Simulation summary

With r2SCAN, we obtain for Co4 Ni1 Pt3 in Cm a D(E) averaged from about 0.2 eV below to about 0.2 eV above EF of 0.705 states/eV per atom, a spin polarization near EF of -63.07 % and a highest spin magnetic moment among all atomic sites of 2.080 μ_B.
Calculations on Hf4 Ni5 Y1 in P4/mmm with r2SCAN yield a D(E) averaged from about 0.2 eV below to about 0.2 eV above EF of 0.761 states/eV per atom.
Calculations on Nb3Mo3Ni2 in P4mm with LDA yield a D(E) averaged from about 0.2 eV below to about 0.2 eV above EF of 0.922 states/eV per atom.
Calculations on Ag7Ga in Fmmm with OFR2 yield a D(E) averaged from about 0.2 eV below to about 0.2 eV above EF of 0.280 states/eV per atom.